{"compound": "CdZnSb4", "space_group": "#22", "method": "r2SCAN+rVV10", "unit-cell volume [Å³]": 701.5, "number of formula units Z": 4}
{"compound": "post-aragonite calcium carbonate", "method": "r2SCAN+rVV10", "unit-cell volume (10 atoms) [Å³]": 103.0, "volume per atom [Å³]": 10.30}
{"compound": "KZnAs", "space_group": "#129", "method": "PBE", "unit-cell volume (Z = 2) [Å³]": 150.5}
{"compound": "TlCo2SnCl8", "space_group": "#148", "method": "r2SCAN+U+rVV10", "unit-cell volume (hexagonal axes, 36 atoms) [Å³]": 917.6}
{"compound": "Cd2Zn4S3Te3", "space_group": "#156", "method": "PBEsol", "unit-cell volume [Å³]": 303.3, "number of atoms in the cell": 12}
{"compound": "Na6(CN2)2ClF", "space_group": "#164", "method": "HSE06", "unit-cell volume (14 atoms) [Å³]": 212.8}
{"compound": "W4CoB3", "space_group": "#140", "method": "r2SCAN", "unit-cell volume [Å³]": 352.6, "number of atoms in the cell": 32}
{"compound": "Ta5AgIn4", "space_group": "#123", "method": "SOGGA", "unit-cell volume [Å³]": 183.8, "number of formula units Z": 1}
{"compound": "TaNb2MoAs8", "space_group": "#6", "method": "r2SCAN", "unit-cell volume (Z = 1) [Å³]": 214.6}
{"compound": "Ag2GeTe2Se", "space_group": "Cmc21", "method": "r2SCAN", "unit-cell volume [Å³]": 705.4, "number of atoms in the cell": 24}
{"compound": "In2GaAlN4", "space_group": "#111", "method": "PBEsol", "unit-cell volume [Å³]": 104.0, "number of formula units Z": 1}
{"compound": "Sc2BiS4", "space_group": "C2/m", "method": "r2SCAN", "unit-cell volume [Å³]": 340.4, "number of formula units Z": 2}
{"compound": "V4GaSiN2", "space_group": "#187", "method": "r2SCAN", "unit-cell volume [Å³]": 90.17, "number of formula units Z": 1, "volume per atom [Å³]": 11.27}
{"compound": "LuFeCuGe2", "space_group": "I-4m2", "method": "PBEsol", "unit-cell volume [Å³]": 156.7, "number of atoms in the cell": 10}
{"compound": "Ti3Te", "space_group": "Pm-3n", "method": "r2SCAN", "unit-cell volume (8 atoms) [Å³]": 139.8}
{"compound": "YIn", "space_group": "Cmcm", "method": "PBEsol", "unit-cell volume [Å³]": 213.0, "number of atoms in the cell": 8}
{"compound": "BaSrHfTiO6", "space_group": "P4mm", "method": "r2SCAN", "unit-cell volume [Å³]": 133.4, "number of formula units Z": 1}
{"compound": "rubidium hexafluorobismuthate", "space_group": "#148", "method": "HSE06", "unit-cell volume (hexagonal axes) [Å³]": 661.4, "number of formula units Z": 3}
{"compound": "AuAl6Si2", "space_group": "#189", "method": "MS-B86bl", "unit-cell volume [Å³]": 150.8, "number of atoms in the cell": 9, "volume per atom [Å³]": 16.75}
{"compound": "Y2CdSeS3", "space_group": "#166", "method": "r2SCAN+D4", "unit-cell volume (hexagonal axes, Z = 6) [Å³]": 1090}
{"compound": "NiFe", "space_group": "R-3m", "method": "EAM (force field)", "unit-cell volume (hexagonal axes) [Å³]": 135.3, "number of atoms in the cell": 12}
{"compound": "Ta3Ga", "space_group": "#59", "method": "HSE06", "unit-cell volume [Å³]": 138.1, "number of atoms in the cell": 8}
{"compound": "Li3VS4", "space_group": "#215", "method": "PBEsol", "unit-cell volume (Z = 1) [Å³]": 208.0}
{"compound": "Li2CePuCl8", "space_group": "#10", "method": "r2SCAN+U", "unit-cell volume (Z = 1) [Å³]": 322.1}